{"compound": "Zr3AsSe2", "space_group": "P-6m2, hexagonal", "method": "r2SCAN", "unit-cell volume (Z = 1) [Å³]": 122.0}
{"compound": "Ba2HfTa2O6(BO3)2", "space_group": "R-3, rhombohedral", "method": "r2SCANh", "volume of the unit cell (hexagonal axes, Z = 3) [Å³]": 796.3, "volume per atom [Å³]": 13.97}
{"compound": "RaAu", "space_group": "Cmcm", "method": "r2SCAN", "volume of the conventional unit cell [Å³]": 291.0, "number of atoms in the cell": 8}
{"compound": "Zr3WRu2Si3", "space_group": "Amm2, orthorhombic", "method": "MACE-MPA-0 (machine-learned potential)", "cell volume V [Å³]": 292.9, "number of formula units Z": 2}
{"compound": "PbTiO2", "space_group": "P2/c", "method": "r2SCAN+U+rVV10", "unit cell volume (Z = 20) [Å³]": 1226}
{"compound": "LaAuCd", "space_group": "P-62m, hexagonal", "method": "r2SCAN", "volume of the unit cell [Å³]": 226.9, "number of atoms in the cell": 9, "volume per atom [Å³]": 25.21}
{"compound": "Ba2ZnF6", "space_group": "P-3m1, trigonal", "method": "WC", "unit-cell volume (9 atoms) [Å³]": 128.9}
{"compound": "aluminum antimonide", "space_group": "F-43m, cubic", "method": "PBEsol", "volume of the unit cell (8 atoms) [Å³]": 234.7}
{"compound": "KSb5S8", "space_group": "Pc, monoclinic", "method": "r2SCAN+rVV10", "conventional cell volume (Z = 4) [Å³]": 1446}
{"compound": "BiSbS2Br2", "space_group": "P-1, triclinic", "method": "HSE06+D3(BJ)", "unit cell volume (12 atoms) [Å³]": 311.3}
{"compound": "Ti2Pd2GaBi", "space_group": "I-42d, tetragonal", "method": "r2SCAN", "cell volume V [Å³]": 460.8, "number of formula units Z": 4}
{"compound": "HfTi2Rh3", "space_group": "P4/mmm, tetragonal", "method": "r2SCAN", "volume of the conventional unit cell (Z = 1) [Å³]": 93.06}
{"compound": "WC-type niobium mononitride", "method": "MACE-MPA-0 (machine-learned potential)", "volume of the conventional unit cell (2 atoms) [Å³]": 21.83}
{"compound": "ZrNb2AlC2", "space_group": "P63/mmc", "method": "r2SCAN", "conventional cell volume [Å³]": 169.3, "number of atoms in the cell": 12}
{"compound": "In4B2N4AsP", "space_group": "Cm", "method": "PBEsol", "cell volume (24 atoms) [Å³]": 345.5}
{"compound": "PtNi2", "space_group": "I4/mmm, tetragonal", "method": "PBEsol", "cell volume V (Z = 2) [Å³]": 72.53}
{"compound": "BaSrFeWO6", "space_group": "C2, monoclinic", "method": "r2SCAN+U", "volume of the unit cell [Å³]": 263.8, "number of atoms in the cell": 20}
{"compound": "Au2SnMoS6", "space_group": "P2_1/m, monoclinic", "method": "r2SCAN+rVV10", "volume of the unit cell [Å³]": 416.0, "number of atoms in the cell": 20, "volume per atom [Å³]": 20.80}
{"compound": "fcc aluminum", "method": "PBEsol", "conventional cell volume [Å³]": 64.88, "number of atoms in the cell": 4}
{"compound": "CuBS2", "space_group": "Pmc2_1, orthorhombic", "method": "r2SCAN", "cell volume V [Å³]": 113.0, "number of atoms in the cell": 8, "volume per atom [Å³]": 14.13}
{"compound": "BaMg3ZnTe5", "space_group": "P2_13, cubic", "method": "r2SCAN+rVV10", "conventional cell volume [Å³]": 1348, "number of formula units Z": 4}
{"compound": "ScZrSi2P2", "space_group": "P4mm, tetragonal", "method": "r2SCAN+SOC", "cell volume (6 atoms) [Å³]": 103.8, "volume per atom [Å³]": 17.30}
{"compound": "Sc2CoSi2", "space_group": "P4/mbm", "method": "r2SCAN+rVV10", "conventional cell volume [Å³]": 156.6, "number of atoms in the cell": 10}
{"compound": "wurtzite lithium fluoride", "method": "PBEsol", "unit-cell volume (4 atoms) [Å³]": 40.24, "volume per atom [Å³]": 10.06}
{"compound": "Be3Zn2SiP2", "space_group": "Imm2, orthorhombic", "method": "r2SCAN", "unit cell volume (16 atoms) [Å³]": 238.6, "volume per atom [Å³]": 14.91}
{"compound": "SrAg2Sn2", "space_group": "P4/nmm, tetragonal", "method": "r2SCAN", "unit-cell volume [Å³]": 255.1, "number of formula units Z": 2, "volume per atom [Å³]": 25.51}
{"compound": "Co5Ir", "space_group": "R-3m, rhombohedral", "method": "r2SCAN", "unit cell volume (hexagonal axes) [Å³]": 420.5, "number of atoms in the cell": 36}
{"compound": "Li2Zn6FeAlO8(CO3)2", "space_group": "Pc, monoclinic", "method": "r2SCAN+U", "unit cell volume (Z = 2) [Å³]": 567.3}
{"compound": "Hf3NiO", "space_group": "Cmcm, orthorhombic", "method": "BEEF-vdW", "cell volume [Å³]": 314.0, "number of formula units Z": 4, "volume per atom [Å³]": 15.70}
{"compound": "ZrTi3B2", "space_group": "P-1, triclinic", "method": "PBEsol", "cell volume V [Å³]": 163.4, "number of formula units Z": 2, "volume per atom [Å³]": 13.62}
{"compound": "niobium oxide triiodide", "space_group": "C2/m, monoclinic", "method": "vdW-DF3-opt2", "conventional cell volume [Å³]": 615.4, "number of atoms in the cell": 20}
{"compound": "barium orthotellurate", "space_group": "R-3, rhombohedral", "method": "r2SCAN", "unit cell volume (hexagonal axes, 30 atoms) [Å³]": 512.7}